First-principles data

Nb2WTiC4 (space group #160) was studied in DFT-PBEsol, where its unit cell volume (hexagonal axes) equals 252.6 Å³ and its number of atoms in the cell equals 24.
SnPb2Se2Te (space group #71) was studied in DFT-PBE, where its unit cell volume equals 370.2 Å³, its number of atoms in the cell equals 12 and its volume per atom equals 30.85 Å³.
zinc-blende indium phosphide (space group #216) was studied in DFT-r2SCAN, where its conventional cell volume (8 atoms) equals 206.2 Å³.
tin disulfide (SnS2) (space group #227) was studied in DFT-PBEsol, where its unit cell volume (48 atoms) equals 1106 Å³.
CoNiCuAl3 (space group #38) was studied in EAM (force field), where its volume of the conventional unit cell (12 atoms) equals 160.2 Å³.
Within DFT-PBEsol, Y2Ga2Sn2N (space group #139) is found to have a volume of the unit cell of 292.3 Å³ and a number of atoms in the cell of 14.
Within r2SCAN+rVV10, Sb2I3Cl3 (space group R3) is found to have a conventional cell volume (hexagonal axes, 24 atoms) of 918.5 Å³.
Within PET-MAD-S 1.6 (machine-learned potential), YN (space group P63/mmc) is found to have a conventional cell volume of 68.68 Å³ and a number of formula units Z of 2.
SrCaCuSF3 (space group #129) was studied in DFT-r2SCAN, where its cell volume V (Z = 2) equals 216.7 Å³.
Within PET-OMAD-S+D3(BJ) (machine-learned potential), Zn3SeTe2 (space group #156) is found to have a cell volume of 302.4 Å³, a number of atoms in the cell of 12 and a volume per atom of 25.20 Å³.
Si2CGe (space group #115) was studied in DFT-PBE, where its unit cell volume equals 61.31 Å³ and its number of atoms in the cell equals 4.
Within MACE-MPA-0 (machine-learned potential), CrZr2NbN4 (space group #12) is found to have a volume of the unit cell of 176.9 Å³ and a number of formula units Z of 2.
Within SG4, Zr2WRu3Si3 (space group #38) is found to have a volume of the conventional unit cell (18 atoms) of 268.9 Å³.
Within DFT-r2SCAN, Y2RuZn2 (space group #71) is found to have a volume of the conventional unit cell (Z = 2) of 201.6 Å³ and a volume per atom of 20.16 Å³.
Within HSE06+D3(BJ), Pt3Te5Se (space group #146) is found to have a unit cell volume (hexagonal axes, Z = 3) of 603.5 Å³.
Hf3Ag4Sn4 (space group #215) was studied in DFT-r2SCAN, where its unit-cell volume equals 261.8 Å³ and its number of atoms in the cell equals 11.